First-principles data

Calculations on the Cu10Hg3Zn2Sn5S20 (001) surface [C2, no. 5] (top layer S, then Cu, S, Sn, S, Cu, S, Hg, S, Cu and S, from the bulk band edges) with hybrid DFT (HSE06) yield a surface ionisation energy of 6.63 eV.

With r2SCAN+U, we obtain for Cs2Cu3FeF12 [C2/m, no. 12] a magnetization of 0.13 T and a spin polarization ratio at the Fermi level of 81 %.

Calculations on La3Ir3Si7 [Amm2, no. 38] with DFT (r2SCAN) yield a free-carrier plasma energy without interband screening of 3.46 eV, a smallest principal Drude plasma energy ħω_p of 1.86 eV, a lowest plasmon energy of 15.94 eV, a negative of the ratio of the real to the imaginary part of the permittivity at 633 nm of 0.14, a solar absorptivity of the opaque material of 43 % and a visible light transmittance of a 10 nm film of 29 %.

With DFT (r2SCAN), we obtain for CrRhPdPt [P4mm, no. 99] a ΔE_f of -0.22 eV/atom.

With HSE06 with spin–orbit coupling, we obtain for conduction electrons in orthorhombic silicon diphosphide [Pbam, no. 55] a thermopower S with 1e+18 carriers/cm³ at 900 K of -714 μV/K, a thermopower S with 1e+19 carriers/cm³ at 900 K of -515 μV/K, a thermopower S with 1e+20 carriers/cm³ at 900 K of -320 μV/K and a thermopower S with 1e+21 carriers/cm³ at 900 K of -138 μV/K.

With r2SCAN+rVV10, we obtain for HfAlSiZrOx glass (Hf:Al:Si:Zr = 62:22:8:8) (remark: a learned potential made the glass) a harmonic specific heat at 500 K of 0.403 J g⁻¹ K⁻¹ and a harmonic specific heat at 600 K of 0.419 J g⁻¹ K⁻¹.

Calculations on Ca8Sb5Br [I-4, no. 82] with r2SCAN+rVV10 yield a minimum calcium–antimony bond distance d_min of 3.10 Å and a minimum calcium–bromine bond distance d_min of 3.19 Å.

Calculations on chalcopyrite magnesium germanium phosphide with hybrid DFT (HSE06) yield a net magnetic moment μ of 0.00 μ_B/atom.

Calculations on TaRuB [Pmma, no. 51] with DFT (r2SCAN) yield an electronic density of states N(E_F) with SO coupling of 0.54 per eV per atom and a cohesive energy with SOC of 7.27 eV/atom.

With DFT (r2SCAN), we obtain for ZnPdScO4 [C2/c, no. 15] a T_CW of -22 K.

Calculations on La3YV4O16 [C222] with DFT (r2SCAN) yield a formation energy relative to the convex hull of 8 meV per atom, a cohesion energy of 6.62 eV/atom and a theoretical density of 4.54 g cm⁻³.

Calculations on YMgGa4 [Immm, no. 71] with DFT (r2SCAN) yield an elastic stiffness constant C11 of 140 GPa, an elastic stiffness constant C12 of 41.4 GPa, an elastic stiffness constant C13 of 40.2 GPa, an elastic stiffness constant C22 of 117 GPa, an elastic stiffness constant C23 of 33.9 GPa and an elastic stiffness constant C33 of 152 GPa.

Calculations on IrPtCu2Al4 [P3m1] with DFT (PBEsol) yield a frequency of the lowest Γ-point optical mode (negative values denote imaginary frequencies) of 74.52 cm-1.

With r2SCAN+rVV10, we obtain for C12H8Cl4N2 [C2/c, no. 15] a theoretical E_g (direct) of 3.12 eV.

With DFT (r2SCAN), we obtain for AuSc5Se4 [I4/m] a volume per atom of 20.7 Å^3/atom.

With HSE06 with spin–orbit coupling, we obtain for the Hg0.3125Cd0.6875S0.125Te0.875/InSb heterojunction, (110) orientation, at the in-plane lattice constant of InSb a band offset VBM(Hg0.3125Cd0.6875S0.125Te0.875) − VBM(InSb) of -0.548 eV, a theoretical band gap of Hg0.3125Cd0.6875S0.125Te0.875 of 0.542 eV and a theoretical band gap of InSb of 0.077 eV.